DFT results

Formula	Space group	Case	Theory	Remark	Result
AlCa₂Ba	P4mm	-	r2SCAN	-	Ca–Al nearest-neighbor distance 3.21 Å; Ba–Al nearest-neighbor distance 3.60 Å; nearest-neighbour spacing d(Ca–Ca) 3.90 Å
Ag2ZnSiS4	Pmn21	Zn on Si's site	r2SCAN with HSE06 band edges	-	unpaired electron count at charge 0 2; unpaired electron count at charge -1 1; unpaired electron count at charge -2 0.00
ZnCd₄Se₅	R3m	selenium vacancy, site 3a at 0 0 0.45, in the growth that favours it most	r2SCAN+rVV10 with HSE06 band edges	further charges may be stable	defect formation energy with E_F halfway between the VBM and CBM 1.16 eV
Pa₂AcCeO₈	I4̄m2	-	r2SCAN	-	avg. Bader vol. (Ce) 16.7 Å3; avg. Bader vol. (Ac) 19.6 Å3; avg. Bader vol. (Pa) 15.5 Å3; avg. Bader vol. (O) 13.0 Å3
ZnCo₂Y₅	I4/mcm	-	r2SCAN	metallic, and in good metals electrons carry most of the heat	Pugh's ductility index (B/G) 3.38; longitudinal speed of sound 3.67 km s⁻¹; transverse sound velocity 1.69 km s⁻¹; average acoustic velocity 1.91 km s⁻¹; Debye temperature T_D 197 K; minimal lattice thermal conductivity (k_min) 0.47 W m⁻¹ K⁻¹
InVTi₆	R3̄m	-	r2SCAN	-	worst-axis resistivity scaling figure of merit ρ_0 × λ 25.5 ×10⁻¹⁶ Ω m²; spin polarization of the current -25 %
HfEr₂S₅	Pnma	nitrogen incorporated on the sulfur sublattice, site 8d at 0.1 0.04 0.66	r2SCAN with HSE06 band edges	4f levels left out	acceptor ionization energy (0/-) 0.68 eV; acceptor level (0/-) below E_c 1.40 eV
InAuPdLa	R3m	-	r2SCAN	-	Re ε_r at 633 nm wavelength -4.8; imaginary part of the dielectric constant at a wavelength of 633 nm 8.2
TiV2O6	C2/m	-	r2SCAN+U	-	V–O nearest-neighbor distance 1.68 Å; Ti–O nearest-neighbor distance 1.95 Å
amorphous SiC₀.₀₆₇N₀.₀₅₆ (2.272 g/cc)	-	-	r2SCAN+rVV10	a learned potential made the glass	harmonic c_V at 500 K 0.855 kJ/(kg K); harmonic c_V at 600 K 0.880 kJ/(kg K)
HfMnF₆	C2/m	-	HSE06	-	theoretical energy band gap 5.87 eV
Sb4Se3	R-3m	-	r2SCAN+rVV10	-	V/N 28.4 Å³/atom
InCdSbTe	Pmn2₁	-	r2SCAN	-	V/N 35.3 Å³/atom
amorphous Al₂SiO₅	-	carbon incorporated on the oxygen site	HSE06	this method missed its lab check; a learned potential made the glass; HSE06 spreads holes too much in silica; often inside a band	standard deviation of the vertical +1 → +2 trap level above the valence band edge, taken over sites 0.28 eV
NiCoAs₂	P3̄m1	-	r2SCAN	-	shear modulus 65.4 GPa; Young's modulus 172 GPa; negative ratio of transverse to axial strain 0.31; ρ 8.06 g/cm^3; inverse volume compressibility 152 GPa; universal anisotropic index 0.16
Ca4Nb2O9	P21/c	-	r2SCAN	-	rms vibrational amplitude of calcium along a single axis at T = 298 K 0.086 Å; rms vibrational amplitude of niobium along a single axis at T = 298 K 0.062 Å; rms vibrational amplitude of oxygen along a single axis at T = 298 K 0.088 Å